Q: What does r2SCAN give for the Fe-Co-Pt compound Fe2CoPt2 (C2/m, no. 12)?
A: The states at the Fermi level is 0.55 per eV per atom.